MgZnGe2As4 in I-4, light: sun, lifetime: 1, gap: HSE06, bands: semilocal by AMSET (on r2SCAN's bands) => electron drift mobility in the PV cell 4401.0 cm² V⁻¹ s⁻¹, hole drift mobility in the PV cell 438.4 cm² V⁻¹ s⁻¹
Cd₄BeTe₅ (cadmium beryllium telluride) in I4̄, tetragonal by AMSET (on r2SCAN's bands) => electron drift mobility in the PV cell 452.3 cm² V⁻¹ s⁻¹, hole drift mobility in the PV cell 54.4 cm² V⁻¹ s⁻¹